Ge3N4 in I-43d, neutral N vacancy, 28-atom supercell
functional: mBJ
net spin magnetic moment per cell: 1 μ_B
largest atomic spin magnetic moment: 0.140 μ_B

ordered Na0.5Li0.5S in P3m1, neutral antisite S on the Li sublattice (site 2 of 4), 48-atom supercell
functional: PBE
net spin magnetic moment per cell: 1 μ_B
largest atomic spin magnetic moment: 0.293 μ_B

ordered WS1.5Se0.5 in P3m1, neutral antisite W on the S sublattice (site 1 of 3), 24-atom supercell
functional: rev-vdW-DF2
net spin magnetic moment per cell: 2.003 μ_B
largest atomic spin magnetic moment: 1.271 μ_B

inverse spinel In2CdO4 in Imma, neutral Cd vacancy, 28-atom supercell
functional: PBEsol
net spin magnetic moment per cell: 2.001 μ_B
largest atomic spin magnetic moment: 0.203 μ_B

ordered In0.5Ga0.5P0.5As0.5 in R3m, neutral antisite In on the As sublattice, 28-atom supercell, -0.75% in-plane biaxial strain, (0001)-oriented in the ordered crystal's frame
functional: PBE
remark: doubtful
net spin magnetic moment per cell: 0.258 μ_B
largest atomic spin magnetic moment: 0.018 μ_B

TaAlBa2O6 in P4/mmm, neutral Ta vacancy, 40-atom supercell
functional: LDA
net spin magnetic moment per cell: 5 μ_B
largest atomic spin magnetic moment: 0.552 μ_B

ordered W0.25Mo0.75S2 in Pmm2, neutral Mo vacancy (site 3 of 3), 24-atom supercell
functional: PBE+D3(BJ)
remark: doubtful: the moment doesn't fit the electron count, so bands are partly filled on this k-mesh
net spin magnetic moment per cell: 1.811 μ_B
largest atomic spin magnetic moment: 0.245 μ_B

MgZnO2 in I41/amd, neutral Mg vacancy, 32-atom cell
functional: r2SCAN
remark: doubtful: the moment doesn't fit the electron count, so bands are partly filled on this k-mesh
net spin magnetic moment per cell: 1.125 μ_B
largest atomic spin magnetic moment: 0.128 μ_B

beta-Y2Si2O7 in C2/m, In dopant on a Si site, 1 out of 6
functional: optB88-vdW
net spin magnetic moment per cell: 0.996 μ_B
largest atomic spin magnetic moment: 0.356 μ_B

Sc2SeTe2, neutral Se vacancy in a sheet, 35-atom supercell
functional: PBE
remark: doubtful: the moment doesn't fit the electron count, so bands are partly filled on this k-mesh
net spin magnetic moment per cell: 0.500 μ_B
largest atomic spin magnetic moment: 0.194 μ_B

Zr3CeO8 in Amm2, Sc dopant on a Zr site (site 1 of 2), 1 out of 6
functional: PBEsol
net spin magnetic moment per cell: 1 μ_B
largest atomic spin magnetic moment: 0.181 μ_B

ordered Cd0.5Zn0.5Te in P3m1, Bi dopant on a Cd site, 1 out of 9
functional: HSEsol
remark: doubtful
net spin magnetic moment per cell: 0.999 μ_B

HfSiC2 in P3m1, neutral Hf vacancy (site 1 of 3), 36-atom cell
functional: revPBE
remark: doubtful: the moment doesn't fit the electron count, so bands are partly filled on this k-mesh
net spin magnetic moment per cell: 1.75 μ_B
largest atomic spin magnetic moment: 0.239 μ_B

ZnAl2Se4 in I-4, neutral Al vacancy (site 1 of 2), 35-atom cell
functional: r²SCAN+D4
net spin magnetic moment per cell: 1 μ_B
largest atomic spin magnetic moment: 0.243 μ_B

ordered Ga0.5Al0.5N in P3m1, neutral Ga vacancy (site 1 of 2), 32-atom supercell
functional: HSEsol
net spin magnetic moment per cell: 3 μ_B
largest atomic spin magnetic moment: 0.525 μ_B

Ge5Si7 in P3m1, P dopant on a Si site (site 4 of 7), 1 out of 21
functional: PW91
remark: doubtful
net spin magnetic moment per cell: 0.395 μ_B
largest atomic spin magnetic moment: 0.022 μ_B